At the r²SCAN+rVV10 level, C14H10CoN6O4 in Cc shows a mean field temperature of 44 K, a Curie Weiss temperature of -44 K, a magnon bandwidth of 7.5 meV, a fastest magnon speed of 5.1 km/s and a slowest magnon speed of 0.58 km/s. According to r²SCAN+U+rVV10, K2NaCu2Br6 in C2/m has a states at the Fermi level per eV per atom of its element (Cu 3d) of 0.67 and a states at the Fermi level per eV per atom of its element (Br 4p) of 0.24. According to DFT (PBEsol), Mo5Ru3Ni2 in Cm (at p = 7.5 GPa) has a volume of 13.4 Å³ per atom. At the r²SCAN+SOC level, C26H10F8 in P-1 shows a r2SCAN gap with the coupling of 2.62 eV.